Simulation summary

crystal & symmetry & method & maximum on-site magnetic moment [Bohr magnetons] & spontaneous magnetization [T] & magnitude of the spin polarization at the Fermi level [%] & magnetic energy difference ΔE = E$_{other}$ − E$_{FM}$ (lowest-energy other order) [meV per magnetic atom] \\
\hline
Mn2WAl & Fm-3m & r2SCAN+rVV10 & 3.21 & 1.06 & 8 & 31.3 \\